First-principles data

TaRhSr$_{4}$O$_{8}$ (Cmmm), Sr$_{\mathrm{Rh}}$, in the growth regime where the defect forms most readily / r2SCAN with HSE06 band edges (remark: further charges may be stable) / formation energy with Fermi level at valence band top (charge -1): 3.79 eV
ordered Cd$_{0.5}$Zn$_{0.5}$Te (Cm), Cd$_{\mathrm{Zn}}$, 2a site at x = 0.75, y = 0, z = 0.42, growth conditions giving the lowest defect formation energy / r2SCAN+rVV10 with HSE06 band edges / formation energy with Fermi level at valence band top (charge +2): 0.78 eV / formation energy with Fermi level at valence band top (charge +1): 0.27 eV / formation energy with Fermi level at valence band top (charge 0): -0.04 eV / formation energy with Fermi level at valence band top (charge -1): 2.72 eV
Ca2Zr3O8 (C2/m), Zr on Ca's site, in the growth that favours it most / r2SCAN with HSE06 band edges (remark: further charges may be stable) / formation energy with Fermi level at valence band top (charge +2): -7.96 eV / formation energy with Fermi level at valence band top (charge +1): -3.41 eV
Bi$_{2}$SiO$_{5}$ (bismuth metasilicate) (Cmc2$_{1}$), N$_{\mathrm{O}}$, 4a site at x = 0, y = 0.48, z = 0.7, growth conditions giving the lowest defect formation energy / r2SCAN with HSE06 band edges / formation energy with Fermi level at valence band top (charge +2): 3.44 eV / formation energy with Fermi level at valence band top (charge 0): 3.55 eV / formation energy with Fermi level at valence band top (charge -1): 5.01 eV
Mg$_{2}$AsN$_{3}$ (Cmc2$_{1}$), N$_{\mathrm{As}}$, assuming phase equilibrium with the bulk decomposition products / r2SCAN with HSE06 band edges / formation energy with Fermi level at valence band top (charge -3): 16.29 eV / formation energy with Fermi level at valence band top (charge -4): 21.04 eV
FeAs$_{4}$ (C222$_{1}$), Se$_{\mathrm{As}}$, Wyckoff 8c, x = 0.18, y = 0.19, z = 0.62, in the chemical potential limit that most favors the defect / r2SCAN with HSE06 band edges / formation energy with Fermi level at valence band top (charge +1): -0.19 eV / formation energy with Fermi level at valence band top (charge 0): 1.21 eV
CdNa$_{6}$Cl$_{8}$ (Fm$\bar{3}$m), O$_{\mathrm{Cl}}$, 24e site, x = 0.24, y = 0, z = 0, in the growth limit that most favours the defect / r2SCAN with HSE06 band edges / formation energy with Fermi level at valence band top (charge +2): 0.46 eV / formation energy with Fermi level at valence band top (charge +1): 0.54 eV / formation energy with Fermi level at valence band top (charge 0): 2.22 eV / formation energy with Fermi level at valence band top (charge -1): 4.84 eV
Sn$_{3}$In$_{4}$O$_{12}$ (P1), Cl$_{\mathrm{O}}$, 1a site at x = 0.48, y = 0.63, z = 0.17, growth conditions giving the lowest defect formation energy / r2SCAN with HSE06 band edges (remark: further charges may be stable) / formation energy with Fermi level at valence band top (charge 0): 1.77 eV
PbFCl-type NdSF, Cl$_{\mathrm{S}}$, in the growth regime where the defect forms most readily / r2SCAN with HSE06 band edges (remark: further charges may be stable; Its formation energy is below zero at every Fermi level, so either the crystal takes up this defect in bulk, or a competing phase that would limit it isn't listed) / formation energy with Fermi level at valence band top (charge +1): -2.51 eV / formation energy with Fermi level at valence band top (charge 0): -0.38 eV
2H-molybdenum disulfide (P6$_{3}$/mmc), H$_{\mathrm{S}}$, in the growth regime where the defect forms most readily / r2SCAN+rVV10 with HSE06 band edges / formation energy with Fermi level at valence band top (charge +1): 1.64 eV / formation energy with Fermi level at valence band top (charge 0): 1.92 eV / formation energy with Fermi level at valence band top (charge -1): 2.76 eV / formation energy with Fermi level at valence band top (charge -2): 4.71 eV
Ca$_{4}$CN$_{4}$ (Pnma), Li$_{\mathrm{Ca}}$, Wyckoff 4c, x = 0.11, y = 0.25, z = 0.17, in the chemical potential limit that most favors the defect / r2SCAN with HSE06 band edges / formation energy with Fermi level at valence band top (charge +3): -0.12 eV / formation energy with Fermi level at valence band top (charge +2): 0.56 eV / formation energy with Fermi level at valence band top (charge +1): 1.80 eV / formation energy with Fermi level at valence band top (charge 0): 1.41 eV / formation energy with Fermi level at valence band top (charge -1): 2.23 eV
Cu2TiSe3 (C2/m), Nb on Ti's site, in the growth that favours it most / r2SCAN with HSE06 band edges (remark: further charges may be stable) / formation energy with Fermi level at valence band top (charge +1): 0.38 eV / formation energy with Fermi level at valence band top (charge 0): 0.90 eV
β-gallium(II) sulfide, As$_{\mathrm{S}}$, in the growth regime where the defect forms most readily / r2SCAN+rVV10 with HSE06 band edges / formation energy with Fermi level at valence band top (charge 0): 1.43 eV / formation energy with Fermi level at valence band top (charge -1): 1.98 eV
Mg5SeS4 (I4/mmm), F on Se's site, in the growth that favours it most / r2SCAN with HSE06 band edges / formation energy with Fermi level at valence band top (charge +1): -1.51 eV
BeZn$_{3}$O$_{4}$ (Pmn2$_{1}$), V$_{\mathrm{Zn}}$, 2a site at x = 0, y = 0.15, z = 0, growth conditions giving the lowest defect formation energy / r2SCAN with HSE06 band edges / formation energy with Fermi level at valence band top (charge +2): 3.51 eV / formation energy with Fermi level at valence band top (charge +1): 4.15 eV / formation energy with Fermi level at valence band top (charge 0): 4.74 eV / formation energy with Fermi level at valence band top (charge -1): 4.91 eV / formation energy with Fermi level at valence band top (charge -2): 6.58 eV
rhombohedral barium bismuthate, V$_{\mathrm{Bi}}$, 3b (0 0 0.5), allowed μ$_{i}$ giving the lowest defect E$_{form}$ / r2SCAN with HSE06 band edges (remark: further charges may be stable) / formation energy with Fermi level at valence band top (charge +1): 2.57 eV / formation energy with Fermi level at valence band top (charge -1): 2.02 eV
ZnSiAsP (Cc), Nb$_{\mathrm{Si}}$, in the growth regime where the defect forms most readily / r2SCAN with HSE06 band edges / formation energy with Fermi level at valence band top (charge +1): 1.72 eV / formation energy with Fermi level at valence band top (charge 0): 2.29 eV / formation energy with Fermi level at valence band top (charge -1): 3.60 eV / formation energy with Fermi level at valence band top (charge -2): 6.09 eV
sillenite-type TiBi$_{12}$O$_{20}$, V$_{\mathrm{Ti}}$, in the growth regime where the defect forms most readily / r2SCAN with HSE06 band edges (remark: further charges may be stable) / formation energy with Fermi level at valence band top (charge +1): 2.27 eV / formation energy with Fermi level at valence band top (charge 0): 3.58 eV / formation energy with Fermi level at valence band top (charge -1): 4.89 eV / formation energy with Fermi level at valence band top (charge -2): 6.76 eV / formation energy with Fermi level at valence band top (charge -4): 8.66 eV
PtAs$_{2}$ (platinum diarsenide) (Pa$\bar{3}$), S$_{\mathrm{As}}$, in the growth regime where the defect forms most readily / r2SCAN with HSE06 band edges (remark: further charges may be stable) / formation energy with Fermi level at valence band top (charge +1): -0.28 eV / formation energy with Fermi level at valence band top (charge 0): 0.33 eV
ZnAs (zinc monoarsenide) (Pbca), C$_{\mathrm{As}}$, in the growth regime where the defect forms most readily / r2SCAN with HSE06 band edges / formation energy with Fermi level at valence band top (charge 0): 3.07 eV / formation energy with Fermi level at valence band top (charge -1): 3.08 eV
Ca$_{8}$SrAs$_{6}$ (R$\bar{3}$), Sr$_{\mathrm{Ca}}$, Wyckoff 6c, x = 0, y = 0, z = 0.33, in the chemical potential limit that most favors the defect / r2SCAN+rVV10 with HSE06 band edges / formation energy with Fermi level at valence band top (charge 0): -0.08 eV
SrCa2Se3 (P-3m1), interstitial Se, in the growth that favours it most / r2SCAN+rVV10 with HSE06 band edges / formation energy with Fermi level at valence band top (charge +2): 1.48 eV / formation energy with Fermi level at valence band top (charge +1): 1.54 eV / formation energy with Fermi level at valence band top (charge 0): 1.90 eV / formation energy with Fermi level at valence band top (charge -1): 5.12 eV / formation energy with Fermi level at valence band top (charge -2): 7.90 eV
ZnInGaO$_{4}$ (indium gallium zinc oxide) (R3m), Co$_{\mathrm{Zn}}$, in the growth regime where the defect forms most readily / r2SCAN with HSE06 band edges / formation energy with Fermi level at valence band top (charge +3): -2.34 eV / formation energy with Fermi level at valence band top (charge +2): -2.63 eV / formation energy with Fermi level at valence band top (charge +1): -1.83 eV / formation energy with Fermi level at valence band top (charge 0): 0.15 eV
K$_{2}$OHBr (P2$_{1}$/m), K$_{\mathrm{i}}$, in the growth regime where the defect forms most readily / r2SCAN with HSE06 band edges / formation energy with Fermi level at valence band top (charge +1): -2.61 eV / formation energy with Fermi level at valence band top (charge 0): 2.38 eV